Calculated properties

1. ScHfCo2 (No. 123): r2SCAN meta-GGA bare Drude plasma energy 4.94 eV, minimum Drude plasma frequency over polarization directions 4.89 eV, lowest bulk plasmon energy 14.40 eV, absorptance averaged over the solar spectrum in the opaque limit 51 %, luminous transmittance T_lum for a 10 nm thin film 27 %, spectral extent of optical hyperbolicity 0.00 eV
2. Ba2NiPtO6 (No. 164): r2SCAN+U average Bader volume of Ba 23.5 Å³, average Bader volume of Ni 6.6 Å³, average Bader volume of Pt 12.9 Å³, average Bader volume of O 12.8 Å³
3. gamma-MoC (No. 187): PBEsol+DMFT largest screened d-shell local moment in the paramagnetic phase 0.077 μ_B, instantaneous d-shell moment (maximum over sites) 1.703 μ_B, QP mass enhancement 1.060
4. Ag2Ga2GeO6 (No. 12): r2SCAN meta-GGA Froehlich coupling parameter of the electron polaron 1.19, e⁻ polaron binding energy 80 meV, polaron mass for electrons 0.50 mₑ, hole polaron coupling constant (Froehlich alpha) 2.51, stabilisation energy of the hole polaron 173 meV, m* (hole polaron) 3.2 mₑ